First-principles data

Calculations on Se vacancy in AgScSe2 (space group P-3m1) with r2SCAN with HSE06 band edges (remark: further charges may be stable) yield a zero phonon line (electron capture at charge +2) of 0.92 eV, a relaxation energy (electron capture at charge +2) of 0.58 eV, a mean phonon energy (electron capture at charge +2) of 8 meV, a lower bound on the Huang Rhys factor (electron capture at charge +2) of 73.8 and a classical barrier to nonradiative capture (electron capture at charge +2) of 0.05 eV.
With r²SCAN, we obtain for silver(I) carbonate (Ag2CO3) (space group P2_1/m) (+2.25% shear strain between [001] and [010]) a calculated band gap of 0.82 eV. In experiments on unstrained Ag2CO3 (monoclinic, P21/m), the band gap is 2.5 eV.
With r2SCAN+rVV10, we obtain for HfK3S3 (space group C2/m) a formation energy of -1.50 eV per atom.
Calculations on Ga3Ni4Si (space group R3) with r²SCAN yield a resistivity times mean free path along worst axis of 17.2 ×10⁻¹⁶ Ω m².
Calculations on InAlN2 (space group I-42d) with r²SCAN yield a mean electron effective mass of 0.21 electron masses.
Calculations on SbAsTe3 (space group Pnma) (at 300 K) with r2SCAN+rVV10 yield a median free path (heat carriers) of 16 nm, a median speed (heat carriers) of 1.2 km/s and a median lifetime (heat carriers) of 11 ps.
With r2SCAN+rVV10, we obtain for La2Ba2Se5 (space group Cmce) (at 300 K) a frequency below which heat is carried in 100 nm grains (50%) of 44 cm-1 and a frequency below which heat is carried in 100 nm grains (90%) of 117 cm-1.
Calculations on AuBiGd2O6 (space group P-1) with r2SCAN shifted to the HSE06 gap yield a calculated onset above band gap of 0.50 eV, an onset of direct absorption at 10 per μm of 3.89 eV, a direct absorption at 589 nm of 0.011 per μm and an efficiency of an ideal solar cell 0.5 μm thick by direct absorption of 13.5 %.
With r²SCAN, we obtain for Sn2AlPd6 (space group P-62m) a field gradient Vzz (Al) of -0.09 ×10²¹ V/m², a field gradient's asymmetry (Al) of 0.00, a quadrupole coupling size (Al) of 0.327 MHz, a highest NQR line (Al) of 0.098 MHz, a field gradient Vzz (Sn) of 12.7 ×10²¹ V/m² and a field gradient's asymmetry (Sn) of 0.00.
With r²SCAN, we obtain for Be2NaKF6 (space group C2/c) an electron mass (at 25° from c) of 0.59 m_e and an electron mass (across that direction) of 0.61 m_e.
With HSE06, we obtain for CeBaTl2Se4 (space group P2/m) a calculated band gap of 0.73 eV.
Calculations on In2SeSH2 (space group P1) (1 + 1 superlattice) with rev-vdW-DF2 yield a volume of 24.1 Å³ per atom.
Calculations on the HfO2–Ga interface with r²SCAN (remark: a learned potential made the glass) yield a work function of the parted electrode of 4.232 eV and a unrelaxed work of separation of 0.761 J/m².
With HSE06, we obtain for a (001) slab of MoO5P (space group P4/n) (top layer O, then Mo and 4 O, from the bulk band edges) a surface electron affinity of 4.93 eV.
With rVV10, we obtain for gallium(II) telluride (GaTe) (space group R-3m) a lowest optical phonon at the zone centre (negative if imaginary) of 44.48 cm⁻¹.
With r2SCAN+rVV10, we obtain for C6H3KN2O4 (space group Cc) an energy above hull of 185 meV/atom, a cohesive energy of 5.36 eV/atom and a density of 1.92 g/cm³.